Ru7IrB16 (Pmm2), (210) surface; r2SCAN meta-GGA; surface energy γ 1.9 J m-2
MnFe₃Rh₄ intermetallic (P4/mmm, no. 123); r2SCAN meta-GGA; volume-normalized absorption cross section of a small nanosphere in water (400–700 nm) 9.7 μm²/μm³; volume-normalized absorption cross section of a small nanosphere in water (700–1350 nm) 3.9 μm²/μm³
rubidium lithium plutonium sulfide RbLiPu₂S₄ (Cmcm, no. 63); r2SCAN meta-GGA; E_hull 0.0 meV/atom; cohesive energy (E_coh) 4.53 eV per atom; calculated density 5.79 g/cm^3; SOC-corrected formation energy -1.933 eV per atom
Ag2ZnGeTe4 (I-42m); HSE12s (remark: doubtful); calculated Eg^dir 0.458 eV
AlAsO₄ (I-4, no. 82), hole transport; r²SCAN + spin-orbit coupling (remark: The holes are so heavy that they may hop rather than move in bands, which the calculation assumes); peak relaxation-time-normalized power factor at room temperature 15 ×10¹⁰ W/(m K² s); peak relaxation-time-normalized power factor at 600 K 13 ×10¹⁰ W/(m K² s); peak relaxation-time-normalized power factor at 900 K 12 ×10¹⁰ W/(m K² s)
a-In–Ge–Sb–Se (9 at.% In, 23 at.% Ge, 5 at.% Sb and 63 at.% Se); r²SCAN+rVV10 (remark: a learned potential made the glass); mass density (ρ) 4.674 g/cm^3; modulus of elasticity 21.157 GPa; mean coordination number 2.833; mean bond length 2.493 angstrom; per-atom formation energy -0.277 eV per atom
AgOPTh (P4/nmm, no. 129); HSE06 hybrid DFT; calculated minimum direct band gap 0.73 eV; calculated Eg (with SOC) 0.30 eV; calculated minimum vertical band gap in the presence of SOC 0.63 eV
SrMo3O6(PO4)2 (P21/m), at 300 K; r²SCAN+U; median heat-carrier MFP 15 nm; median phonon group velocity (heat-carrying modes) 2.5 km s⁻¹; median phonon lifetime (heat-carrying modes) 5.6 ps
lithium lanthanum vanadium oxide LiLa₂VO₆ (P-1, no. 2), hole transport; r²SCAN + spin-orbit coupling; Seebeck coefficient (1e+18 cm⁻³ doping, 600 K) 793 μV/K; Seebeck coefficient (1e+19 cm⁻³ doping, 600 K) 594 μV/K; Seebeck coefficient (1e+20 cm⁻³ doping, 600 K) 396 μV/K; Seebeck coefficient (1e+21 cm⁻³ doping, 600 K) 199 μV/K
Rb2LiAuH6 (I4/mmm), -0.5% uniaxial strain along [100]; DFT (PBEsol) (remark: doubtful: two programs disagree under PBEsol); effective mass of electrons 0.68 m_e
scandium indium chromium oxide ScIn₂CrO₆ (R3, no. 146), T = 300 K; r²SCAN+U; upper cut-off frequency enclosing 50% of the integrated spectral thermal conductivity κ(ω) for 100 nm grains 90 cm^-1; upper cut-off frequency enclosing 90% of the integrated spectral thermal conductivity κ(ω) for 100 nm grains 239 cm^-1
Na₅Cm₄Si₄O₁₇ (I-4, no. 82); r2SCAN meta-GGA; heat of formation -3.0 eV per atom
lanthanum silicide La₃Si₂ (P4/mbm, no. 127), (1 1 0) face, terminated by a half-occupied layer of La, with La beneath; r2SCAN meta-GGA; surface energy γ 0.9 J m-2
barium tantalum selenide BaTaSe₃ (P6₃/mmc, no. 194), hole transport; r²SCAN + spin-orbit coupling (remark: The undoped crystal's own electrons and holes change the coefficient by 10 μV/K or more up to 10²¹ per cm³ at 300 K, up to 10²¹ at 600 K and up to 10²¹ at 900 K, and the second set's often at heavier doping and lower temperature too. Those values, of which some even have their sign reversed, hang on the overlap, and on giving electrons and holes the same relaxation time. r2SCAN can close a real gap); Seebeck coefficient (1e+18 cm⁻³ doping, 600 K) 4 μV/K; Seebeck coefficient (1e+19 cm⁻³ doping, 600 K) 4 μV/K; Seebeck coefficient (1e+20 cm⁻³ doping, 600 K) 3 μV/K; Seebeck coefficient (1e+21 cm⁻³ doping, 600 K) -4 μV/K
Sr₄Cu intermetallic (Pm-3m, no. 221); r2SCAN meta-GGA; 3d-projected electron count per Cu site in the occupied bands 9.9; Cu 3d-band center vs. EF (occupied states) -3.10 eV
CHf₂P (R-3m, no. 166); r2SCAN meta-GGA; unscreened plasma energy of the conduction electrons 5.30 eV; lowest of the three principal unscreened plasma energies 3.72 eV; lowest plasmon frequency 20.14 eV; percentage of solar radiation absorbed by an opaque slab 51 %; VLT (10 nm film) 32 %; spectral width of the indefinite-permittivity range 0.34 eV
cesium tin oxide Cs₂SnO₂ (P2₁2₁2₁, no. 19); r²SCAN+rVV10; calculated minimum direct band gap 2.34 eV; calculated Eg (with SOC) 2.30 eV
Cu₂LiS₄Sb (I-42m, no. 121), T = 300 K; r2SCAN meta-GGA; force from third-order IFCs as % of that from second-order IFCs at classical thermal displacements 24; 4ph percentage of the scattering rate of heat-carrying modes 16; percentage contribution of tunneling to thermal conductivity 3
VSe2 (Pa-3); HSE06+D3; calculated band gap 1.8 eV
Mg5CdS6 (C2/m), Ga on Cd's site; the study of a defect in HSE06 (with r²SCAN's lattice and size correction); donor level below the CBM (HSE06) 0.96 eV; HSE06 acceptor ionisation energy of the defect, measured from the top of the valence band 2.12 eV; min(ET − EV, EC − ET) for the deepest defect level in HSE06 0.96 eV
Sb1.75Bi0.25Se3 (Pnma), random alloy; HSE06 hybrid DFT; calculated band gap 1.4 eV
tetragonal CdZnTe₂(100) [zincblende (110)]/cubic ZnSe(110) heterointerface; r²SCAN+rVV10 with HSE06 band edges; hole barrier from CdZnTe₂ into ZnSe 0.64 eV; electron barrier from ZnSe into CdZnTe₂ -0.18 eV
indium tin selenide In₄SnSe₈ (R3m, no. 160), T = 600 K; r²SCAN+rVV10; single-grain lattice thermal conductivity κl (a axis, 100 nm grain) 0.65 W/m·K; intragrain lattice thermal conductivity along b for a grain size of 100 nm 0.65 W/m·K; grain-interior phonon thermal conductivity parallel to c at 100 nm grain size 0.70 W/m·K
copper zinc cobalt fluoride CuZnCoF₆ (C2/c, no. 15), T = 300 K; r²SCAN+U; single-grain lattice thermal conductivity κl (a axis, 100 nm grain) 3.5 W/m·K; intragrain lattice thermal conductivity along b for a grain size of 100 nm 2.6 W/m·K; grain-interior phonon thermal conductivity parallel to c at 100 nm grain size 2.3 W/m·K
Co25Ru4 (I-43m); r2SCAN meta-GGA; calculated density 9.51 g/cm^3; cohesive energy (E_coh) 4.90 eV per atom; density of states at the Fermi level 0.65 per eV per atom
nickel boride NiB (P4₂/nmc, no. 137), (1 1 0) face, treated as non-magnetic; r2SCAN meta-GGA; surface energy γ 1.7 J m-2
ScZrIrPd (F-43m); r2SCAN meta-GGA; DOS(EF) 0.60 per eV per atom
copper cobalt zirconium sulfide CuCoZrS₄ (Imma, no. 74); r2SCAN meta-GGA; bulk modulus K 98 GPa
AsNSr₂Zn (P2₁/m, no. 11); r²SCAN + spin-orbit coupling (remark: The undoped crystal's own electrons and holes change the coefficient by 10 μV/K or more up to 10¹⁸ per cm³ at 900 K, and the second set's often at heavier doping and lower temperature too. Those values hang on the gap, and on giving electrons and holes the same relaxation time. r2SCAN usually makes a gap too narrow); S (undoped, 600 K) 475 μV/K; S (undoped, 900 K) 331 μV/K
AsCl₅Tl₂ (I4mm, no. 107); r²SCAN shifted to the HSE06 gap + spin-orbit coupling; photon energy hν at the 1 per micron onset of direct absorption 3.96 eV; calculated absorption onset relative to the band gap 0.17 eV; photon energy hν at the 10 per micron onset of direct absorption 4.19 eV; α_dir(589 nm) 0.00 per μm; maximum theoretical PV efficiency for a 0.5-micrometer-thick absorber (direct absorption only) 0.1 %
barium gallium bismuth antimonide Ba₂GaBiSb (Pmmn, no. 59); r²SCAN+rVV10; Sb 5p-band center vs. EF (occupied states) -1.95 eV
cobalt gold telluride CoAuTe₂ (R-3m, no. 166); r2SCAN meta-GGA; net magnetization 0.0 Bohr magnetons per atom